hybrid DFT (HSE06) predicts that PbPd₂O₄ (lead palladium oxide) (space group I4₁/a) has a calculated energy band gap of 0.00 eV.
hybrid DFT (HSE06) predicts that a (001) surface slab of Zr₃Au₂Zn₄ intermetallic (thickness ≈ 14 Å, indexed as {10-11} in the underlying hexagonal cell, Hg substituted for the outermost Zn) has a calculated energy band gap of 0.00 eV.